DFT results

| crystal | space group | system | method | remark | top optical phonon [cm-1] |
|---|---|---|---|---|---|
| CdCN2 | R-3m | +2.4% shear strain between [11-20] and [1-100] | r2SCAN+D3(BJ) | without LO-TO splitting | 2053 |